Computed values

Crystal & Symmetry & System & Theory & Remark & Result \\
\hline
ordered Hg₀.₂Zn₀.₈S₀.₂Te₀.₈ & R3m, no. 160 & +1% [1-100] uniaxial strain & GGA-PBEsol & - & lowest optical phonon frequency at Γ (imaginary shown as negative) 19.53 cm⁻¹ \\
CaBe₂PAs & I4mm, no. 107 & - & r²SCAN & - & lowest optical phonon frequency at Γ (imaginary shown as negative) 98.67 cm⁻¹ \\
PdCu2Al & F-43m & - & GGA-PBEsol & - & lowest optical phonon frequency at Γ (imaginary shown as negative) 147.2 cm⁻¹ \\
CsCdTlCl6 & P312 & - & GGA-PBEsol & - & lowest optical phonon frequency at Γ (imaginary shown as negative) 41.23 cm⁻¹ \\
InB4NAs4 & R3m & - & PET-MAD-S 1.6 (machine-learned potential) & - & lowest optical phonon frequency at Γ (imaginary shown as negative) 61.51 cm⁻¹ \\
Li₆AgAuO₂ & P-6m2, no. 187 & - & SevenNet-0 (machine-learned potential) & - & lowest optical phonon frequency at Γ (imaginary shown as negative) -64.71 cm⁻¹ \\
PrNiB₂ & Amm2, no. 38 & with the lattice vectors of PrNiC₂ & GGA-PBEsol & - & lowest optical phonon frequency at Γ (imaginary shown as negative) 123.6 cm⁻¹ \\
ZrAgAl₂ & P4/mmm, no. 123 & - & optB88-vdW & - & lowest optical phonon frequency at Γ (imaginary shown as negative) 96.71 cm⁻¹ \\
Ba2RuZnO6 & Fm-3m & +2% uniaxial strain along [111], other dimensions held & GGA-PBEsol & not the ground state & lowest optical phonon frequency at Γ (imaginary shown as negative) 104.9 cm⁻¹ \\
rhombohedral ZnIn2S4 & R3m & +1.5% biaxial strain in the (0001) plane, other dimensions held & r2SCAN+D3(BJ) & - & lowest optical phonon frequency at Γ (imaginary shown as negative) 34.39 cm⁻¹ \\
NbMo₂ & Cmcm, no. 63 & pressurized to 4 GPa & HSE & - & lowest optical phonon frequency at Γ (imaginary shown as negative) 146.4 cm⁻¹ \\
Nb₄GeC₂Sb & P-6m2, no. 187 & - & PET-OMAD-S (machine-learned potential) & - & lowest optical phonon frequency at Γ (imaginary shown as negative) 85.99 cm⁻¹ \\
Ag₂ZnPbO₄ & I-4, no. 82 & - & r²SCAN & - & lowest optical phonon frequency at Γ (imaginary shown as negative) 35.36 cm⁻¹ \\
WAlO₄ & Cmmm, no. 65 & - & GGA-PBEsol & - & lowest optical phonon frequency at Γ (imaginary shown as negative) 150.1 cm⁻¹ \\
Y2In2AlN5 & R-3m & - & PET-OMat-S (machine-learned potential) & - & lowest optical phonon frequency at Γ (imaginary shown as negative) 72.50 cm⁻¹ \\
C₁₈H₁₀Br₂N₂O₄ & P2₁/c, no. 14 & pressurized to 1 GPa & rVV10 & doubtful: the cell's symmetry or starting geometry may have kept it from a lower structure & lowest optical phonon frequency at Γ (imaginary shown as negative) 27.53 cm⁻¹ \\
Fe₅Ru & C2/m, no. 12 & - & r²SCAN & - & lowest optical phonon frequency at Γ (imaginary shown as negative) 152.2 cm⁻¹ \\
WGe₂ & I4/mmm, no. 139 & - & GGA-PBEsol & - & lowest optical phonon frequency at Γ (imaginary shown as negative) 171.4 cm⁻¹ \\
Nb₂Os & P-3m1, no. 164 & - & MACE-MPA-0 (machine-learned potential) & - & lowest optical phonon frequency at Γ (imaginary shown as negative) 119.1 cm⁻¹ \\
ordered LaCoGe₀.₅Si₀.₅ & P4mm, no. 99 & - & r²SCAN & - & lowest optical phonon frequency at Γ (imaginary shown as negative) 92.41 cm⁻¹ \\
GaAl₂P₂Sb & I-4m2, no. 119 & +1% biaxial strain parallel to (001) & r²SCAN & - & lowest optical phonon frequency at Γ (imaginary shown as negative) 84.75 cm⁻¹; isotropic average of the lattice thermal conductivity tensor at room temperature 30.09 W/(m·K); in-plane (⊥ c) lattice thermal conductivity at room temperature 35.35 W/(m·K); directionally averaged lattice thermal conductivity at room temperature without isotope scattering 31.07 W/(m·K) \\
ordered Sc₀.₆₂₅In₀.₃₇₅N & R-3m, no. 166 & - & r²SCAN & - & lowest optical phonon frequency at Γ (imaginary shown as negative) 62.43 cm⁻¹; isotropic average of the lattice thermal conductivity tensor at room temperature 11.13 W/(m·K); c-axis lattice thermal conductivity at room temperature 9.193 W/(m·K); directionally averaged lattice thermal conductivity at room temperature without isotope scattering 11.14 W/(m·K) \\
ordered Mo₀.₂₅W₀.₇₅ & Immm, no. 71 & with the lattice vectors of TaW₃ & r²SCAN & - & lowest optical phonon frequency at Γ (imaginary shown as negative) 120.0 cm⁻¹ \\
BiTlSe₃ & R3m, no. 160 & - & vdW-DF2 & - & lowest optical phonon frequency at Γ (imaginary shown as negative) 15.77 cm⁻¹ \\